MS2 run on NbW [Cmmm] finished: V/N = 16.6 Å³ per atom